Calculated properties

Formula, Symmetry, System, Theory, Remark, Result
Mg₅In₂Sn₂, "C2/m, monoclinic", "(001) slab, 6.2 Å film", r²SCAN, doubtful, average DOS within approximately ±0.2 eV of the Fermi level 0.409 states/eV per atom
AuAg₂Bi₄, "C2/m, monoclinic", -, HSE12s, -, average DOS within approximately ±0.2 eV of the Fermi level 0.321 states/eV per atom
Ca₂Cu₃AlPb₄, "P-4m2, tetragonal", -, TM, -, average DOS within approximately ±0.2 eV of the Fermi level 0.358 states/eV per atom
SrZn₂Al₂, -, "(100) thin film, about 8 Å thick (on the ordered crystal's own axes), with Si for the outermost Al", PBEsol, doubtful, average DOS within approximately ±0.2 eV of the Fermi level 0.361 states/eV per atom
Y2RuF2, I4/mmm, "(100) surface, 5.2 Å film", PBEsol, -, average DOS within approximately ±0.2 eV of the Fermi level 0.877 states/eV per atom
Ti4IrAu, P4/mmm, on the lattice of Ti4IrCu, r²SCAN, -, average DOS within approximately ±0.2 eV of the Fermi level 0.442 states/eV per atom
SrCa₂Si, "P4/mmm, tetragonal", on the lattice of SrCa2Ga, OFR2, -, average DOS within approximately ±0.2 eV of the Fermi level 0.856 states/eV per atom; mean carrier speed at the Fermi energy 3.784 10⁵ m/s
HgSnS, "Cmcm, orthorhombic", at 1.5 GPa, LDA, -, average DOS within approximately ±0.2 eV of the Fermi level 0.141 states/eV per atom
TiSi, "P4/mmm, tetragonal", -, PBEsol, -, average DOS within approximately ±0.2 eV of the Fermi level 0.498 states/eV per atom; mean carrier speed at the Fermi energy 5.005 10⁵ m/s; isotropically averaged Drude plasma energy 5.808 eV; Drude ħω_p (ab-plane component) 5.619 eV; ωp ∥ c 6.168 eV; orientation-averaged ρλ product 9.439 10⁻¹⁶ Ω m²
kotulskite (PdTe), "P6₃/mmc, hexagonal", "+1% biaxial strain in the (0001) plane, other dimensions held", N12, -, average DOS within approximately ±0.2 eV of the Fermi level 0.516 states/eV per atom; mean carrier speed at the Fermi energy 5.824 10⁵ m/s; ΔE vs. the undeformed cell 2.884 meV/atom; mean in-plane stress (negative in compression) 2.335 GPa
MoIr₅, "C2/m, monoclinic", -, MS-PBEl, -, average DOS within approximately ±0.2 eV of the Fermi level 0.710 states/eV per atom
Sc₃Rh₂Pt, "P4/mmm, tetragonal", -, LDA (VWN), "doubtful: the k-mesh, or the interpolation on it, may be too coarse", average DOS within approximately ±0.2 eV of the Fermi level 0.480 states/eV per atom
CaPdNiAl₅, "Imm2, orthorhombic", "(010) slab, 10.9 Å film", HSE06, -, average DOS within approximately ±0.2 eV of the Fermi level 0.369 states/eV per atom
HfNiPtPd, "Pmmm, orthorhombic", -, LDA, -, average DOS within approximately ±0.2 eV of the Fermi level 0.268 states/eV per atom; mean carrier speed at the Fermi energy 2.625 10⁵ m/s
TiTaMnPt, "F-43m, cubic", -, GW (G₀W₀@PBE), -, average DOS within approximately ±0.2 eV of the Fermi level 1.063 states/eV per atom; mean carrier speed at the Fermi energy 2.971 10⁵ m/s
Si7C, Amm2, -, PBEsol, -, average DOS within approximately ±0.2 eV of the Fermi level 0.110 states/eV per atom
HfPtAl, "P-62m, hexagonal", "(10-10) slab, 12.3 Å film", r2SCAN+SOC, -, average DOS within approximately ±0.2 eV of the Fermi level 0.473 states/eV per atom
La₄Al₂O, "I4/mmm, tetragonal", +2.4% shear strain between [110] and [001], r²SCAN, -, average DOS within approximately ±0.2 eV of the Fermi level 0.693 states/eV per atom; ΔE vs. the undeformed cell 0.718 meV/atom; shearing stress 0.324 GPa
MoP₂, "Cmc2₁, orthorhombic", +1.6% biaxial strain in the (001) plane, SG4, -, average DOS within approximately ±0.2 eV of the Fermi level 0.179 states/eV per atom; ΔE vs. the undeformed cell 8.621 meV/atom; mean in-plane stress (negative in compression) 6.095 GPa
Pd₂CuIn, "P4/mmm, tetragonal", -1% biaxial strain in the (110) plane, r2SCAN+SOC, -, average DOS within approximately ±0.2 eV of the Fermi level 0.204 states/eV per atom; mean carrier speed at the Fermi energy 6.443 10⁵ m/s
ordered Ta₀.₅Nb₀.₅Mo₄, "Cmmm, orthorhombic", -1% biaxial strain in the (001) plane, PBEsol, -, average DOS within approximately ±0.2 eV of the Fermi level 0.480 states/eV per atom; ΔE vs. the undeformed cell 3.940 meV/atom; mean in-plane stress (negative in compression) -4.198 GPa
FePd₃Ni₄, "I4/mmm, tetragonal", -, HSE06, -, average DOS within approximately ±0.2 eV of the Fermi level 0.292 states/eV per atom; spin polarization near the Fermi level -14.50 %; highest spin moment of any atom 3.575 Bohr magnetons
Nb6Cu3Ag, Amm2, -0.75% biaxial strain in the (010) plane, r²SCAN, -, average DOS within approximately ±0.2 eV of the Fermi level 0.571 states/eV per atom; ΔE vs. the undeformed cell 1.629 meV/atom; mean in-plane stress (negative in compression) -2.283 GPa
ScPtCuIn, "F-43m, cubic", -, r²SCAN, -, average DOS within approximately ±0.2 eV of the Fermi level 0.480 states/eV per atom; mean carrier speed at the Fermi energy 5.980 10⁵ m/s; isotropically averaged Drude plasma energy 5.262 eV; orientation-averaged ρλ product 11.34 10⁻¹⁶ Ω m²
VW₂Se₆, "P-31m, trigonal", -, rVV10, doubtful, average DOS within approximately ±0.2 eV of the Fermi level 0.401 states/eV per atom
Cu₂Zn₃O₅, "R3m, rhombohedral", on the lattice of Cd2Zn3O5, r²SCAN, -, average DOS within approximately ±0.2 eV of the Fermi level 0.616 states/eV per atom
Ba₂SrZn, "P4/mmm, tetragonal", -, PBEsol, -, average DOS within approximately ±0.2 eV of the Fermi level 1.167 states/eV per atom; mean carrier speed at the Fermi energy 2.876 10⁵ m/s; VRH shear modulus G 10.15 GPa; Hill-averaged Young's modulus 24.80 GPa; C11 33.07 GPa; C12 6.23 GPa
ordered Ge₀.₈Sn₀.₂, "C2/m, monoclinic", -, rev-vdW-DF2, -, average DOS within approximately ±0.2 eV of the Fermi level 0.043 states/eV per atom
Ni₆Zn₂Ge, -, "(10-10) thin film, about 12 Å thick (on the ordered crystal's own axes), with Pd for the outermost Ni", HISS, -, average DOS within approximately ±0.2 eV of the Fermi level 0.406 states/eV per atom
NbIr₃, "P6₃/mmc, hexagonal", "(0001) slab, 8.9 Å film", rev-vdW-DF2, -, average DOS within approximately ±0.2 eV of the Fermi level 0.768 states/eV per atom
Tl₂MgH₄, "I4/mmm, tetragonal", -, LDA (VWN), -, average DOS within approximately ±0.2 eV of the Fermi level 0.063 states/eV per atom
Rh₂ZnAl, "Fm-3m, cubic", "+2% uniaxial strain along [001], other dimensions held", r²SCAN, -, "average DOS within approximately ±0.2 eV of the Fermi level 0.273 states/eV per atom; mean carrier speed at the Fermi energy 7.981 10⁵ m/s; ΔE vs. the undeformed cell 5.113 meV/atom; uniaxial stress (+ tensile, − compressive) 6.031 GPa"